Simulation summary

HSE06 hybrid DFT gives orthorhombic CCuK5O5 [Aem2] a theoretical smallest direct band-gap energy Eg,dir of 2.69 eV and a theoretical band gap with SOC of 2.63 eV.
r2SCAN+rVV10 gives P63/mmc MoS2(0001) on P-3m1 HfS2(0001) a work of interfacial separation of 0.289 J m⁻², a minimum atom–atom distance between film and substrate of 3.39 Å and an interface dipole of -0.00803 eV.
DFT (PBEsol) predicts that W2AlSi3 [P4mm] has a near-Fermi-level density of states (DOS, window half-width ≈ 0.2 eV) of 0.344 states/eV per atom, a Drude plasma energy ħω_p averaged over directions of 3.454 eV, an in-plane Drude plasma frequency of 3.971 eV, a c-axis Drude plasma frequency of 2.062 eV, a directionally averaged resistivity–mean free path product of 18.71 10⁻¹⁶ Ω m² and a ρλ perpendicular to the c-axis of 14.33 10⁻¹⁶ Ω m².
r2SCAN meta-GGA predicts that trigonal Ba3CaO9Te2 [P-3m1] has a principal component of the electric field gradient at the calcium site of 0.22 ×10²¹ V/m², a calcium electric field gradient (EFG) asymmetry parameter of 0.00, a Ca quadrupolar coupling constant CQ (absolute value) of 0.219 MHz, a maximum calcium nuclear quadrupole resonance (NQR) frequency of 0.047 MHz, a principal component of the electric field gradient at the tellurium site of -14.4 ×10²¹ V/m² and a tellurium electric field gradient (EFG) asymmetry parameter of 0.00.
r2SCAN+rVV10 and r2SCAN gives C5H12CdCl3N [Cc] a stiffness matrix element C46 of -1.1 GPa.
r2SCAN+rVV10 gives monoclinic Br2Pd [C2/c] (600 K) a phonon thermal conductivity of 0.81 W/mK, a phonon thermal conductivity of the isotopically pure crystal of 0.82 W/mK, a lattice thermal conductivity at a crystallite size of 100 nm of 0.77 W/mK, a lattice thermal diffusivity of 0.53 mm²/s, an isochoric heat capacity Cv of 1.53 MJ/(m³ K) and a mode-heat-capacity-weighted average anharmonic linewidth as a percentage of frequency of 4.8.
r2SCAN+U predicts that tetragonal Ba2MnNbO6 [I4/mmm] has a stiffness matrix element C11 of 321 GPa, a stiffness matrix element C12 of 96.2 GPa, a stiffness matrix element C13 of 90.3 GPa, a stiffness matrix element C33 of 171 GPa, a stiffness matrix element C44 of 91.5 GPa and a stiffness matrix element C66 of 89.0 GPa.
r2SCAN meta-GGA gives rhombohedral Cr3Mg2S8Sc [R-3m] a net magnetization of 0.00 μ_B/atom.
r2SCAN+rVV10 predicts that monoclinic C24H34O6 [C2] has a number of electrons in occupied 2p states per C atom of 2.8, a band center ε_2p − E_VBM of occupied C states of -5.37 eV, a number of electrons in occupied 1s states per H atom of 0.7, a band center ε_1s − E_VBM of occupied H states of -5.58 eV, a number of electrons in occupied 2p states per O atom of 4.2 and a band center ε_2p − E_VBM of occupied O states of -4.58 eV.
r2SCAN meta-GGA gives Ca2Au3Sb [Fmmm] an average Bader charge of Ca of 1.47 e, an average Bader charge of Au of -0.81 e and an average Bader charge of Sb of -0.51 e.
r2SCAN+rVV10 gives tetragonal AgGaTe2 [P-4m2] (300 K) an upper cut-off frequency enclosing 50% of the integrated spectral thermal conductivity κ(ω) for 100 nm grains of 43 cm^-1 and an upper cut-off frequency enclosing 90% of the integrated spectral thermal conductivity κ(ω) for 100 nm grains of 89 cm^-1.
HISS predicts that Pd4NiPt4 [I4/mmm] has a near-Fermi-level density of states (DOS, window half-width ≈ 0.4 eV) of 0.404 states/eV per atom, a spin polarization ratio near the Fermi energy of -49.60 % and a largest local spin magnetic moment μ_spin of 1.510 μB.
GW (G0W0 from HSE06) gives rhombohedral HgInPSe [R3m] a theoretical band gap of 0.84 eV.
r2SCAN+rVV10 predicts that a Fe3Al(100) [Fm-3m]/LiCoO2(10-14) [R-3m] stack has a minimum atom–atom distance between film and substrate of 1.90 Å and an interface dipole of 0.217 eV.
DFT (PBEsol) gives a trigonal PS2Y3(11-20) slab [P-3m1] (slab thickness = 7.8 Å) a near-Fermi-level density of states (DOS, window half-width ≈ 0.2 eV) of 0.482 states/eV per atom.
r2SCAN with hybrid band edges predicts that a-Nb2O5/Ge (remark: a learned potential made the glass; this method failed its lab check) has a conduction-band offset ΔEc (Nb2O5 relative to Ge) of 1.00 eV and a valence-band offset ΔEv (hole barrier) of 3.65 eV.